{"formula": "orthorhombic SrAl2O4 (strontium aluminate)", "sg": "No. 62", "case": "at a pressure of 10 GPa", "xc": "r2SCAN meta-GGA", "longest distance from Sr to its first shell of neighbours [Å]": 2.554, "change in volume [%]": -4.724}